Calculated properties

With r²SCAN, we obtain for NiH (Fm-3m) a volume of 6.2 Å³ per atom.